At the HSEsol level, BaPAs (P2_1/m, No. 11) (remark: doubtful: it relaxed to a cell whose proportions differ from the given one's by over 8%) shows a conventional cell volume of 158.8 Å³ and a number of atoms in the cell of 6.
According to PET-OMAD-S (machine-learned potential), InAlPAs (Cm, No. 8) has a volume of the conventional unit cell of 192.6 Å³ and a number of formula units Z of 2.
At the GGA-PBEsol level, TiV3 (P4/nmm, No. 129) shows a volume of the conventional unit cell of 110.7 Å³ and a number of atoms in the cell of 8.
According to GGA-PBEsol, cubic Cs2AgBiCl6 has a unit cell volume of 1218 Å³, a number of atoms in the cell of 40 and a volume per atom of 30.44 Å³.
According to optB88-vdW, ScTaP2 (R-3m, No. 166) has a cell volume (hexagonal axes) of 206.6 Å³ and a number of atoms in the cell of 12.
According to r²SCAN, MgZn3(CO3)4 (R-3) has a conventional cell volume (hexagonal axes) of 559.2 Å³, a number of formula units Z of 3 and a volume per atom of 9.320 Å³.
According to GGA-PBE, NaTaO3 (R3c, No. 161) has a unit cell volume (hexagonal axes, 30 atoms) of 366.7 Å³.
According to r2SCAN-L, SrTa2O6 (C2/m, No. 12) has a unit cell volume of 266.1 Å³ and a number of formula units Z of 2.
According to GGA-PBE, CaCu5 (P6/mmm, No. 191) has a unit-cell volume (6 atoms) of 91.78 Å³ and a volume per atom of 15.30 Å³.
According to revPBE, hexagonal-diamond Ge has a unit cell volume (4 atoms) of 97.62 Å³.
According to rev-vdW-DF2, RbInBiH (P3m1) has a cell volume (Z = 1) of 123.6 Å³ and a volume per atom of 30.90 Å³.
At the r²SCAN level, AgScMoO5 (Pnma, No. 62) shows a cell volume V (Z = 4) of 437.1 Å³.